Task: estimate the r2SCAN meta-GGA result for monoclinic ordered In₀.₅Ga₀.₅F₂ (No. 15).
Answer: volume 16 Å³/atom